Calculated properties

ordered In₀.₅Ga₀.₅Sb (Cm) / r²SCAN+D4 / formation enthalpy -0.2 eV/atom
full-Heusler Fe2TiGe (Fm-3m) / r2SCAN / formation enthalpy -0.3 eV/atom
Cr2Rh (Fd-3m) / HSE06 / formation enthalpy 0.6 eV/atom
Al₃Si (Pm3̄m) / r2SCAN / formation enthalpy 0.2 eV/atom
alpha-WCl₆ / MS2 / formation enthalpy -0.9 eV/atom; vs experimental value: formation enthalpy -602.5 kJ/mol (298 K)
Pd2CuAg5 (Pbam) / r2SCAN / formation enthalpy 0.0 eV/atom
MnRh2Sb (I4/mmm) / HSE06 (remark: doubtful: it includes the strain energy of another functional's geometry) / formation enthalpy -0.7 eV/atom
In7Se2S6 (Fm-3m) / r2SCAN / formation enthalpy -0.6 eV/atom